First-principles data

compound & symmetry & case & theory & result \\
\hline
Ca$_{x}$Sr$_{1-x}$V$_{4}$O$_{9}$ (x = 0.875) & P4/n & randomly mixed alloy & r²SCAN+U & mean sizes of spin moments in atomic spheres (V) 0.70 μB \\
Nb$_{x}$Gd$_{1-x}$B$_{2}$ (x = 0.75) & P6/mmm & randomly mixed alloy & DFT (r2SCAN) & mean sizes of spin moments in atomic spheres (Gd) 6.89 μB \\